Computed values

r²SCAN, of the electrons alone, at long wavelengths predicts that rhombohedral NaVO3 [R3c, rhombohedral] has a birefringence δ of 0.326 and a refraction index of 2.259. In the lab, NaVO3 (β, metamunirite, Pnma) shows a refractive index of 1.78 (at 589 nm, least principal value).
r²SCAN, of the electrons alone, at long wavelengths gives rhombohedral BiScO3 [R-3, rhombohedral] a birefringence δ of 0.132 and a refraction index of 2.091.
HSE06, of the electrons alone, at long wavelengths gives rhombohedral Ca2RuC6 [R-3m, rhombohedral] a birefringence δ of 0.407 and a refraction index of 2.401.